Calculated properties

Crystal, Symmetry, Theory, Result
In3SnO6, Ia-3, DFT-r2SCAN, cell volume V 1072 Å³; number of atoms in the cell 80
D019 Ti3Ga, P63/mmc, SevenNet-l3i5 (machine-learned potential), cell volume V 130.6 Å³; number of formula units Z 2; volume per atom 16.32 Å³
WBeB, I41md, DFT-r2SCAN, cell volume V 110.9 Å³; number of atoms in the cell 12
Na2RbSbS4, #121, r2SCAN+rVV10, cell volume V 444.2 Å³; number of atoms in the cell 16; volume per atom 27.76 Å³
W, -, DFT-PBEsol, cell volume V (2 atoms) 31.35 Å³
Pt3Zn3Si2, #47, DFT (LDA), cell volume V (8 atoms) 108.4 Å³; volume per atom 13.55 Å³
K6HgTe4, P63mc, PET-MAD-S 1.6 (machine-learned potential), cell volume V 883.4 Å³; number of atoms in the cell 22
Pb3B2O6, #12, DFT-r2SCAN, cell volume V (22 atoms) 337.5 Å³
In2MgS4, #186, vdW-DF, cell volume V (Z = 2) 359.7 Å³
TaNbCN, #157, PET-OMat-S (machine-learned potential), cell volume V (12 atoms) 143.7 Å³
Ge3Si3N8, #146, DFT-PBEsol, cell volume V (hexagonal axes) 438.3 Å³; number of formula units Z 3
anorpiment (As2S3), P-1, r2SCAN+D3(BJ), cell volume V 494.6 Å³; number of atoms in the cell 20
Al4Cu3Rh, #123, MACE-MPA-0 (machine-learned potential), cell volume V (8 atoms) 105.8 Å³; volume per atom 13.22 Å³
Cu4BP, #123, DFT (LDA), cell volume V 68.66 Å³; number of formula units Z 1; volume per atom 11.44 Å³
LiRbTe, #129, PET-OMat-S (machine-learned potential), cell volume V (Z = 2) 197.8 Å³
Cu2YO4, #88, MACE-MPA-0 (machine-learned potential), cell volume V 315.1 Å³; number of atoms in the cell 28; volume per atom 11.25 Å³